DFT results

MnNiZn2 [P4/mmm] was studied in GGA-PBEsol (remark: another spin order may be lower), where its total magnetic moment equals 2.68 μB per formula unit.

Sc₂CrN₃ [I4/mmm] was studied in HSE06 hybrid DFT (remark: not the ground state), where its total magnetic moment equals 3.0 μB per formula unit.

Ga2TaSe5 [P63/mmc] was studied in r²SCAN+rVV10 (remark: the magnetic order is undecided), where its total magnetic moment equals 0.2 μB per formula unit.

Within r2SCAN meta-GGA, Sc₂B₃N₅ [Imm2] is found to have a total magnetic moment of 0.00 μB per formula unit.

Within TASK, EuFe5 [P6/mmm] (remark: another spin order may be lower) is found to have a total magnetic moment of 19.48 μB per formula unit.

Within r2SCAN meta-GGA, Cu3Au4Al [I4/mmm] is found to have a total magnetic moment of 0.00 μB per formula unit.

EuSeS [Cm] was studied in PBEsol+SOC (remark: another spin order may be lower), where its total magnetic moment equals 5.97 μB per formula unit.

Within r2SCAN meta-GGA, Tm₂AlTe [Cmcm] (remark: 4f moments left out) is found to have a total magnetic moment of 0.00 μB per formula unit.